{"compound": "Ag4CuIn(11-20) slab", "space_group": "P3m1, no. 156", "system": "8.8 Å thick film", "method": "r2SCAN meta-GGA", "mean distance to the nearest neighbour [Å]": 2.682, "distance between the film's outermost nuclei [Å]": 8.546, "shortest distance between two atoms [Å]": 2.405}
{"compound": "monolayer ZrSe2 supported on Re (10-10)", "method": "r2SCAN+rVV10", "remark": "the sheet didn't stay whole", "unrelaxed work of separation [J/m²]": 2.01, "spacing [Å]": 1.89, "work function of the contact [eV]": 4.84, "change of vacuum level on adding the sheet [eV]": 0.137}